Simulation summary

| Compound | Symmetry | System | Theory | Remark | Result |
|---|---|---|---|---|---|
| cubic RuIrGaAl | F-43m | - | r2SCAN | - | density of electronic states at ε_F 0.25 per eV per atom |
| α-GaO(OH) | Pnma | - | r2SCAN | - | m_e* 0.32 m₀ |
| Ga3AlSb4 | P-43m | - | r2SCAN+rVV10 | - | orientation-averaged linear expansion coefficient α(300 K) 6.0 ×10⁻⁶ K⁻¹; mean coefficient of linear thermal expansion from 300 to 1000 K 6.5 ×10⁻⁶ K⁻¹; direction-averaged linear thermal expansivity at 300 K from a full quasi-harmonic calculation 6.2 ×10⁻⁶ K⁻¹; thermodynamic Gruneisen parameter (300 K) 0.74; thermal pressure slope α_V·K_T at 300 K 1.0 MPa/K; zero-point volume expansion 0.34 % of volume |
| monoclinic AgGa5Se8 | C2 | T/K = 600 | r2SCAN | - | lattice thermal conductivity (k_L) 1.3 W m⁻¹ K⁻¹; phonon thermal conductivity of the isotopically pure crystal 1.3 W m⁻¹ K⁻¹; lattice thermal conductivity at a grain size of 100 nm 0.91 W m⁻¹ K⁻¹; phonon thermal diffusivity D_ph 0.78 mm²/s; isochoric volumetric heat capacity 1.64 MJ/(m³ K); heat-capacity-weighted anharmonic phonon linewidth as a percentage of frequency 3.3 |
| tetragonal Nb7Mo | I4/mmm | - | r2SCAN | metallic, and in good metals electrons carry most of the heat | bulk-to-shear modulus ratio 9.99; v_l 4.87 km/s; transverse acoustic velocity 1.45 km/s; average speed of sound 1.65 km/s; Debye temperature θ_D 189 K; κ_L,min 0.64 W m⁻¹ K⁻¹ |
| AlScN2 | C2/m | -3% biaxial strain in the (100) plane | PBEsol | - | E(ε) − E(0) 32.33 meV per atom; mean in-plane stress σ_∥ (positive = tensile) -18.47 GPa |
| Tm2MgSe4 spinel | - | - | r2SCAN+rVV10 shifted to the HSE06 gap | 4f levels left out | zero-frequency electronic refractive index 2.39; ε_inf 5.72; optical constant n at 589 nm 2.55; photon energy at which the direct absorption coefficient reaches 1 μm⁻¹ 3.15 eV; calculated absorption threshold measured from the band-gap energy 0.92 eV; photon energy at which the direct absorption coefficient reaches 10 μm⁻¹ 3.58 eV |
| orthorhombic Ba2Fe4AsP3 | Amm2 | - | r2SCAN | - | logarithmic derivative of the magnetic moment with respect to volume 0.78; hydrostatic bulk modulus 62.5 GPa |
| tetragonal LiAgB2S4 | I-4 | +2.25% shear, axes [110] and [001] | HSE06 | - | m_e* 0.42 m₀ |
| orthorhombic La3Gd5O12 (111) | I212121 | terminated by 3 O over 6 O and, on the other side, terminated by 2 O over O | r2SCAN | - | mean E_surf 0.86 J m⁻²; position of filled surface states above the valence band edge 0.37 eV; unoccupied surface-state depth (E_c − E_ss) 0.41 eV; directionally averaged mean tensile surface stress f 0.6 N/m |
| rhombohedral BiAt3 | R-3 | - | PET-MAD-S 1.6+D3(BJ) (machine-learned potential) | - | V/N 44 Å3/atom |
| monoclinic GaV3O9 | C2/c | - | GW (G0W0@r2SCAN) | - | calculated band gap E_g 4.5 eV |
| orthorhombic CoSO4 | Pmn21 | - | HSE06 | - | calculated smallest direct gap 4.71 eV |
| trigonal AgNiIn2 | P3m1 | at 12 GPa | r2SCAN | doubtful: the k-mesh, or the interpolation on it, may be too coarse | density of electronic states g(E) within roughly 0.2 eV on either side of the Fermi level 0.432 states/eV per atom; average Fermi velocity 6.522 10⁵ m/s |
| orthorhombic RuCu3Al4 | Cmmm | - | MACE-MPA-0 (machine-learned potential) | - | G_VRH 61.57 GPa; polycrystalline Young's modulus (Hill) 162.4 GPa; isotropic Poisson ratio (VRH) 0.319; longitudinal sound speed in the polycrystalline material 6.066 km/s; polycrystalline shear wave velocity 3.130 km/s; Debye temperature from elastic constants 441.5 K |
| tetragonal Cs2KRbTe2 | P-4m2 | - | GW (G0W0@HSE06) | - | calculated band gap E_g 3.4 eV |